DFT results

With r2SCAN meta-GGA, we obtain for amorphous Fe–Co–Ta (51 at.% Fe, 35 at.% Co and 14 at.% Ta) (remark: a learned potential made the glass; some cells are partly ordered) a S_vib(300 K) of 3.73 k_B per atom and a zero-point energy (ZPE) of 34.9 meV per atom.
Calculations on amorphous SiBaON (34.2 at.% Si, 1.8 at.% Ba, 51.9 at.% O and 12.2 at.% N) with r²SCAN+rVV10 (remark: a learned potential made the glass) yield a S_vib(300 K) of 1.66 k_B per atom and a zero-point energy (ZPE) of 104 meV per atom.
Calculations on amorphous Al39Hf37Mg24 oxide with r²SCAN+rVV10 (remark: a learned potential made the glass) yield a S_vib(300 K) of 2.01 k_B per atom and a zero-point energy (ZPE) of 77.4 meV per atom.
With r²SCAN+rVV10, we obtain for amorphous Ge–Te (49 at.% Ge and 51 at.% Te) (remark: a learned potential made the glass) a S_vib(300 K) of 5.46 k_B per atom and a zero-point energy (ZPE) of 21.0 meV per atom.
With r²SCAN+rVV10, we obtain for amorphous C:H (44 at.% H, density 1.587 g/cm³) (remark: a learned potential made the glass) a S_vib(300 K) of 0.747 k_B per atom and a zero-point energy (ZPE) of 227 meV per atom.
With r²SCAN+rVV10, we obtain for amorphous SiN (atomic ratio Si:N = 64:36, density 2.818 g/cm³) (remark: a learned potential made the glass) a S_vib(300 K) of 1.65 k_B per atom and a zero-point energy (ZPE) of 90.7 meV per atom.
Calculations on amorphous Ge–Se–S (28 at.% Ge, 39 at.% Se and 33 at.% S) with r²SCAN+rVV10 (remark: a learned potential made the glass) yield a S_vib(300 K) of 4.32 k_B per atom and a zero-point energy (ZPE) of 35.3 meV per atom.
Calculations on amorphous B–C (44 at.% B and 56 at.% C, density 2.977 g/cm³) with r²SCAN+rVV10 (remark: a learned potential made the glass; the glass is under strong stress) yield a S_vib(300 K) of 0.645 k_B per atom and a zero-point energy (ZPE) of 148 meV per atom.
Calculations on amorphous niobium silicon titanium oxide (Si/(Nb+Si+Ti) = 0.15, Ti/(Nb+Si+Ti) = 0.07) with r²SCAN+rVV10 (remark: a learned potential made the glass; the cells have voids) yield a S_vib(300 K) of 2.27 k_B per atom and a zero-point energy (ZPE) of 76.1 meV per atom.
Calculations on amorphous aluminum yttrium hafnium oxide (Y/(Al+Y+Hf) = 0.38, Hf/(Al+Y+Hf) = 0.19) with r²SCAN+rVV10 (remark: a learned potential made the glass) yield a S_vib(300 K) of 2.16 k_B per atom and a zero-point energy (ZPE) of 74.2 meV per atom.
With r²SCAN+rVV10, we obtain for amorphous Ge–Sb–Se–S (12 at.% Ge, 22 at.% Sb, 13 at.% Se and 53 at.% S) (remark: a learned potential made the glass) a S_vib(300 K) of 4.31 k_B per atom and a zero-point energy (ZPE) of 34.8 meV per atom.
Calculations on amorphous Ti39Ta37Zr24 oxide with r²SCAN+rVV10 (remark: a learned potential made the glass) yield a S_vib(300 K) of 2.25 k_B per atom and a zero-point energy (ZPE) of 72.3 meV per atom.
With r²SCAN+rVV10, we obtain for amorphous Si67Ca33 oxynitride with 18% N (remark: a learned potential made the glass) a S_vib(300 K) of 1.85 k_B per atom and a zero-point energy (ZPE) of 93.2 meV per atom.
With r²SCAN+rVV10, we obtain for amorphous zirconium titanium hafnium oxide (Zr0.55Ti0.25Hf0.2O2) (remark: a learned potential made the glass) a S_vib(300 K) of 2.23 k_B per atom and a zero-point energy (ZPE) of 69.9 meV per atom.
With r²SCAN+rVV10, we obtain for amorphous Si54La40Zr6 oxide (remark: a learned potential made the glass) a S_vib(300 K) of 2.27 k_B per atom and a zero-point energy (ZPE) of 82.2 meV per atom.
With r²SCAN+rVV10, we obtain for amorphous aluminum zirconium tantalum niobium oxide (Zr/(Al+Zr+Ta+Nb) = 0.24, Ta/(Al+Zr+Ta+Nb) = 0.21, Nb/(Al+Zr+Ta+Nb) = 0.17) (remark: a learned potential made the glass) a S_vib(300 K) of 2.04 k_B per atom and a zero-point energy (ZPE) of 77.7 meV per atom.
With r²SCAN+rVV10, we obtain for amorphous Hf60Y34Nb6 oxide (remark: a learned potential made the glass) a S_vib(300 K) of 2.49 k_B per atom and a zero-point energy (ZPE) of 65.0 meV per atom.
With r²SCAN+rVV10, we obtain for amorphous P–Se (8 at.% P and 92 at.% Se) (remark: a learned potential made the glass) a S_vib(300 K) of 5.22 k_B per atom and a zero-point energy (ZPE) of 26.5 meV per atom.
With r²SCAN+rVV10, we obtain for amorphous tantalum niobium oxide (Ta0.54Nb0.46O2.5) (remark: a learned potential made the glass; the cells have voids) a S_vib(300 K) of 2.42 k_B per atom and a zero-point energy (ZPE) of 71.7 meV per atom.
With r²SCAN+rVV10, we obtain for amorphous Si56B38Ca6 oxide (remark: a learned potential made the glass; the cells have voids) a S_vib(300 K) of 1.70 k_B per atom and a zero-point energy (ZPE) of 112 meV per atom.
With r²SCAN+rVV10, we obtain for amorphous La50Nb19Si17Bi14 oxide (remark: a learned potential made the glass) a S_vib(300 K) of 2.78 k_B per atom and a zero-point energy (ZPE) of 64.5 meV per atom.
With r²SCAN+rVV10, we obtain for amorphous tantalum silicon hafnium oxide (Si/(Ta+Si+Hf) = 0.34, Hf/(Ta+Si+Hf) = 0.15) (remark: a learned potential made the glass) a S_vib(300 K) of 2.26 k_B per atom and a zero-point energy (ZPE) of 81.3 meV per atom.
Calculations on amorphous Ge–Se–S (28 at.% Ge, 37 at.% Se and 35 at.% S) with r²SCAN+rVV10 (remark: a learned potential made the glass) yield a S_vib(300 K) of 4.27 k_B per atom and a zero-point energy (ZPE) of 35.7 meV per atom.
With r²SCAN+rVV10, we obtain for amorphous titanium yttrium zirconium oxide (Y/(Ti+Y+Zr) = 0.35, Zr/(Ti+Y+Zr) = 0.26) (remark: a learned potential made the glass) a S_vib(300 K) of 2.27 k_B per atom and a zero-point energy (ZPE) of 68.5 meV per atom.
Calculations on amorphous C:H (5 at.% H, density 3.084 g/cm³) with r²SCAN+rVV10 (remark: a learned potential made the glass; the glass is under strong stress) yield a S_vib(300 K) of 0.419 k_B per atom and a zero-point energy (ZPE) of 182 meV per atom.
Calculations on amorphous SbSeS (atomic ratio Sb:Se:S = 50:25:25) with r²SCAN+rVV10 (remark: a learned potential made the glass) yield a S_vib(300 K) of 5.09 k_B per atom and a zero-point energy (ZPE) of 25.2 meV per atom.
Calculations on amorphous C:H (35 at.% H, density 1.858 g/cm³) with r²SCAN+rVV10 (remark: a learned potential made the glass) yield a S_vib(300 K) of 0.653 k_B per atom and a zero-point energy (ZPE) of 216 meV per atom.
Calculations on amorphous silicon barium boron oxide (Ba/(Si+Ba+B) = 0.15, B/(Si+Ba+B) = 0.11) with r²SCAN+rVV10 (remark: a learned potential made the glass) yield a S_vib(300 K) of 1.94 k_B per atom and a zero-point energy (ZPE) of 100 meV per atom.
Calculations on amorphous Fe79B12Si9 with r2SCAN meta-GGA (remark: a learned potential made the glass) yield a S_vib(300 K) of 3.10 k_B per atom and a zero-point energy (ZPE) of 45.9 meV per atom.
With r2SCAN meta-GGA, we obtain for amorphous Mo–W–Ti–B (31 at.% Mo, 19 at.% W, 10 at.% Ti and 40 at.% B) (remark: a learned potential made the glass) a S_vib(300 K) of 2.67 k_B per atom and a zero-point energy (ZPE) of 61.0 meV per atom.
With r²SCAN+rVV10, we obtain for amorphous As–S (45 at.% As and 55 at.% S) (remark: a learned potential made the glass) a S_vib(300 K) of 4.13 k_B per atom and a zero-point energy (ZPE) of 36.6 meV per atom.
Calculations on amorphous SiBZrON (27.9 at.% Si, 11.1 at.% B, 2 at.% Zr, 24.2 at.% O and 34.8 at.% N) with r²SCAN+rVV10 (remark: a learned potential made the glass) yield a S_vib(300 K) of 1.32 k_B per atom and a zero-point energy (ZPE) of 114 meV per atom.